First-principles data

| formula | space group | method | remark | result |
|---|---|---|---|---|
| CaCs3Cu2F9 | C2 | r2SCAN+U | - | energy above hull 24 meV/atom; density 4.92 g/cm³ |
| K3O8P2Y | P-3m1 | r²SCAN | - | energy above hull 21 meV/atom; cohesive energy 5.39 eV/atom; density 3.14 g/cm³ |
| MgMnV4O12 | C2 | r2SCAN+U | - | energy above hull 0.0 meV/atom; density 3.18 g/cm³ |
| Br6Li5Na | C2/m | r²SCAN | - | energy above hull 14 meV/atom; cohesive energy 3.15 eV/atom; density 3.44 g/cm³ |
| BaF6IrNa | P312 | r²SCAN | - | energy above hull 51 meV/atom; cohesive energy 4.50 eV/atom; density 5.10 g/cm³; formation energy with spin-orbit coupling -2.790 eV/atom |
| Cu3Fe2(SeO3)6 | P21/c | r2SCAN+U | - | energy above hull 6 meV/atom; density 4.53 g/cm³ |
| Na3Ni2GaO6 | C2/m | r2SCAN+U | - | energy above hull 9 meV/atom; density 4.89 g/cm³ |
| chalcopyrite lithium gallium telluride | - | r2SCAN+rVV10 | - | energy above hull 0.0 meV/atom; cohesive energy 3.13 eV/atom; density 4.67 g/cm³; formation energy with spin-orbit coupling -0.709 eV/atom |
| HoO6Sm3 | R-3 | r²SCAN | 4f levels left out | energy above hull 3 meV/atom; density 7.44 g/cm³ |
| CrF6In2 | P-1 | r2SCAN+U | - | energy above hull 32 meV/atom; density 5.22 g/cm³ |
| KNbS2 | P63/mmc | r²SCAN | - | energy above hull 0.0 meV/atom; cohesive energy 4.69 eV/atom; density 4.04 g/cm³ |
| Bi2S4Sr3Te2 | R-3m | r2SCAN+rVV10 | - | energy above hull 12 meV/atom; cohesive energy 4.07 eV/atom; density 5.45 g/cm³; formation energy with spin-orbit coupling -1.457 eV/atom |